{"formula": "Mo₂RhIr", "sg": "Pmmm, No. 47", "xc": "PET-OMAD-S (machine-learned potential)", "unit cell volume [Å³]": 57.60, "number of formula units Z": 1}
{"formula": "Re₂TcB₄C", "sg": "P6̄m2, No. 187", "xc": "DFT (r2SCAN)", "unit-cell volume [Å³]": 73.92, "number of atoms in the cell": 8, "volume per atom [Å³]": 9.240}
{"formula": "zinc-blende ZnSe", "sg": "F-43m", "xc": "DFT (PBEsol)", "unit-cell volume [Å³]": 179.5, "number of formula units Z": 4}
{"formula": "KAg₂AsCl₆", "sg": "R3̄, No. 148", "xc": "DFT (r2SCAN)", "unit cell volume (hexagonal axes) [Å³]": 862.6, "number of formula units Z": 3}
{"formula": "ZrTaC", "sg": "P2₁/m, No. 11", "xc": "SevenNet-0 (machine-learned potential)", "unit-cell volume (6 atoms) [Å³]": 91.94}
{"formula": "iron vanadate", "sg": "Cmmm, No. 65", "xc": "PET-OMat-S (machine-learned potential)", "unit cell volume [Å³]": 125.9, "number of atoms in the cell": 12}
{"formula": "Ag2AuGaF6", "sg": "C2/m", "xc": "DFT (PBEsol)", "cell volume [Å³]": 278.7, "number of atoms in the cell": 20}
{"formula": "MgTe", "sg": "R-3m", "xc": "DFT-LDA", "unit cell volume (hexagonal axes, Z = 6) [Å³]": 372.9}
{"formula": "Li3Ga5N6", "sg": "Cm", "xc": "hybrid DFT (HSE06)", "cell volume (56 atoms) [Å³]": 585.2}
{"formula": "BaCaPtO₃", "sg": "C2/m, No. 12", "xc": "vdW-DF2", "unit cell volume (Z = 4) [Å³]": 403.7}
{"formula": "silicon diselenide", "sg": "Fdd2, No. 43", "xc": "DFT (r2SCAN)", "unit cell volume (Z = 24) [Å³]": 2189, "volume per atom [Å³]": 30.40}
{"formula": "YAl2B5N8", "sg": "P3m1", "xc": "rVV10", "unit cell volume [Å³]": 183.4, "number of atoms in the cell": 16}